Computed values

With PET-OMat-S (machine-learned potential), we obtain for monoclinic Ti5CrN6 (010) (C2/m) (8.9 Å thin film) (remark: not the ground state) a surface energy per unit area of 2.49 J/m².
Calculations on trigonal MgPuI6 (P-31m) with HSE06 yield a calculated E_g^dir of 1.12 eV.
Calculations on a v_Cd center in rhombohedral Na4CdU3N8 (R-3m) with r²SCAN with HSE06 band edges (remark: further charges may be stable) yield a number of unpaired electrons (q = +4) of 0.00, a number of unpaired electrons (q = +3) of 1 and a number of unpaired electrons (q = -2) of 0.00.
With r²SCAN+rVV10, we obtain for monoclinic Li2PbGeTe4 (Cm) a m*_DOS (electrons) of 0.72 m₀, an electron effective density of states (Nc) at room temperature of 1.5e+19 cm^-3, a spacing of the two lowest CBs of 0.81 eV, a hole effective mass of 0.52 m₀, a m_dh* of 0.53 m₀ and a 300 K effective density of valence-band states N_V of 9.6e+18 cm^-3.
Calculations on trigonal ordered MoSSe0.5Te0.5 (P3m1) with rev-vdW-DF2 yield a formation enthalpy of -0.72 eV/atom.
With r²SCAN, we obtain for hexagonal Mg4AlB10 (P6/mmm) a nearest-neighbour B–B distance of 1.76 Å, a shortest Al–B bond length of 2.36 Å and a shortest Mg–B bond length of 2.47 Å.
Calculations on orthorhombic Sc5Pd6Ga (Immm) with r²SCAN yield a V_zz at the Ga nucleus of 1.36 ×10²¹ V/m², an electric field gradient asymmetry η at the gallium nucleus of 0.54, an absolute value of the nuclear quadrupole coupling constant of gallium of 5.63 MHz and a highest Ga NQR frequency of 2.95 MHz.
With r²SCAN+rVV10, we obtain for the fcc Al(100)/α-Pt2Si(100) interface a work of separation of 3.21 J/m², a d_min (film–substrate) of 2.43 Å and a contact potential of -1.08 eV.
With r²SCAN, we obtain for monoclinic La3Zn4In7 (C2/m) a bandwidth of hyperbolic dispersion of 0.00 eV and a mean imaginary dielectric constant ε₂ due to interband transitions at wavelengths of 800 to 2500 nm of 43.
Calculations on La3Ag2Ga (P-3m1) with r²SCAN yield a V_zz at the Ga nucleus of -0.32 ×10²¹ V/m², an electric field gradient asymmetry η at the gallium nucleus of 0.00, an absolute value of the nuclear quadrupole coupling constant of gallium of 1.32 MHz and a highest Ga NQR frequency of 0.660 MHz.
With r²SCAN, we obtain for tetragonal RuPtAl2 (110) (P4/mmm) a vacuum work function of 4.93 eV.
With r²SCAN, we obtain for rhombohedral MgGeF6 (10-11) (R-3) (half a layer of Mg termination above F) an out-of-plane displacement of outer magnesium atoms (positive away from the slab centre) of -1.59 Å.
With HSE03, we obtain for rhombohedral ordered Hg0.4Zn0.6Se0.8Te0.2 (010) (R3m) (4.2 Å thin film) a calculated minimum direct band gap of 2.314 eV.
With r²SCAN + spin-orbit coupling, we obtain for holes in the valence band of rhombohedral BiSb3Te6 (R3m) (remark: The undoped crystal's own electrons and holes change the coefficient by 10 μV/K or more up to 10¹⁹ per cm³ at 300 K, up to 10¹⁹ at 600 K and up to 10²⁰ at 900 K, and the second set's often at heavier doping and lower temperature too. Those values hang on the gap, and on giving electrons and holes the same relaxation time. r2SCAN usually makes a gap too narrow. HSE06 gives these bands a gap of 0.13 eV) a thermopower at 900 K for a doping level of 1e+18 cm⁻³ of 47 uV/K, a thermopower at 900 K for a doping level of 1e+19 cm⁻³ of 68 uV/K and a thermopower at 900 K for a doping level of 1e+20 cm⁻³ of 157 uV/K.
Calculations on B2 CoSi (-0.5% uniaxial deformation along [111]) with PBEsol yield a calculated bandgap of 0.00 eV.
With r²SCAN, we obtain for cubic Co2HfAl (Fm-3m) a Co RMS displacement per axis at 298 K of 0.064 Å, a Hf RMS displacement per axis at 298 K of 0.055 Å and an Al RMS displacement per axis at 298 K of 0.067 Å.
With r²SCAN+rVV10, we obtain for orthorhombic Sr3YS4 (Cmmm) an average Bader volume of Sr of 18.5 Å3, an average Bader volume of Y of 15.9 Å3 and an average Bader volume of S of 32.5 Å3.
With PET-OMat-S (machine-learned potential), we obtain for In6P3NSb2 (P3m1) a bulk elastic modulus of 49 GPa.
With r²SCAN, we obtain for trigonal Mg3PdCu2 (P-3m1) a shortest Mg–Cu bond length of 2.70 Å and a shortest Mg–Pd bond length of 2.72 Å.
With r²SCAN with HSE06 band edges, we obtain for an Al_Si center in monoclinic LiGaSi2O6 (C2/c) (remark: The perfect crystal gains by a distortion that a defect or a carrier set off in another calculation, so it is probably unstable at 0 K, and these numbers are for the undistorted form) a ZPL (e⁻ capture at q = 0) of 4.97 eV, a relaxation energy E_rel (electron capture, initial charge 0) of 1.46 eV, an average phonon energy ⟨ħω⟩ for electron trapping at a defect of charge 0 of 69 meV, a lower limit on the Huang–Rhys factor for electron capture by a center of charge 0 of 21.3 and an E_em (radiative e⁻ capture, initial charge 0) of 3.51 eV.
With r²SCAN, we obtain for cubic Rb4AcPa3O12 (Im-3m) a calculated band gap with SOC of 0.00 eV.
With diffusion Monte Carlo on cohesion (with LDA's fixed nodes), we obtain for monoclinic Mg4(BH4)(BO3)2F (P2) a DMC cohesive energy of 5.04 eV/atom.
With r²SCAN shifted to the HSE06 gap, we obtain for tetragonal Rb2BaSnO4 (I-4) a long-wavelength limit of the optical refractive index n_∞ of 1.71, an optical permittivity ε_opt of 2.92, a refractive index at a wavelength of 589 nm of 1.74, a birefringence Δn at long wavelengths of 0.032, a birefringence value (Δn) at λ = 589 nm of 0.032 and an Abbe no. of 30.
Calculations on trigonal ScZr2N3 (P-3m1) with r²SCAN yield a fraction of daylight transmitted by a 10-nm-thick film of 79 %, a bandwidth of hyperbolic dispersion of 0.00 eV and a mean imaginary dielectric constant ε₂ due to interband transitions at wavelengths of 800 to 2500 nm of 17.
Calculations on Ba2InGaS5 (Cmc21) (at 300 K) with r²SCAN+rVV10 yield a median v_g (heat carriers, highest-κ direction) of 1.5 km s⁻¹ and a median phonon lifetime (heat-carrying modes, κ_max direction) of 2.5 ps.
Calculations on trigonal BaMgAg2V2O8 (P-3) (+2.25% uniaxial deformation along [1-100]) with HSE12s yield a lowest optical phonon frequency at Γ (imaginary shown as negative) of 42.69 cm⁻¹.
With r²SCAN+U, we obtain for triclinic Ni2TiO5 (P-1) a magnetization M of 0.00 μ_B/atom.
Calculations on forsterite (Mg2SiO4) with vdW-DF2 yield a bulk elastic modulus of 116 GPa. As measured, Mg2SiO4 (Pnma) has a bulk modulus of 127 GPa (olivine, 300 K).
Calculations on tetragonal BaSrCuO2Se (I4/mmm) (biaxially strained by +0.5% in the (001) plane) with HSE06 yield a calculated bandgap of 0.00 eV.
Calculations on monoclinic Rb2Y2BiO6 (C2/m) with HSE06 yield a calculated bandgap of 0.94 eV.
With r²SCAN+rVV10, we obtain for monoclinic KPrSiS4 (P21) (300 K) an ω at 50% κ_ph accumulation (100 nm grains) of 39 cm⁻¹ and an ω at 90% κ_ph accumulation (100 nm grains) of 193 cm⁻¹.
Calculations on trigonal KGaAsH (P3m1) with r²SCAN yield a formation enthalpy of -0.51 eV/atom.